1. LiMg₂SbP (Cmcm): LDA conventional cell volume 431.8 Å³, number of formula units Z 4
2. AuInCr4Te8 (F-43m): MACE-MPA-0 (machine-learned potential) conventional cell volume (Z = 4) 1585 Å³, volume per atom 28.31 Å³
3. Ni2O3 (C2/m): r²SCAN+U conventional cell volume (20 atoms) 187.2 Å³, volume per atom 9.360 Å³
4. A15 Ta: PBEsol conventional cell volume 145.0 Å³, number of atoms in the cell 8
5. Hf₃O₅(O₂) (P2₁/c): r²SCAN+rVV10 conventional cell volume 421.2 Å³, number of atoms in the cell 40, volume per atom 10.53 Å³
6. Si₃C (R3m): MACE-MPA-0 (machine-learned potential) conventional cell volume (hexagonal axes) 176.1 Å³, number of atoms in the cell 12, volume per atom 14.67 Å³
7. CaOCl (C2/m): r²SCAN+D3(BJ) conventional cell volume (12 atoms) 230.9 Å³
8. Pb₂MgSTeSe (Cm): r²SCANh conventional cell volume 663.9 Å³, number of atoms in the cell 24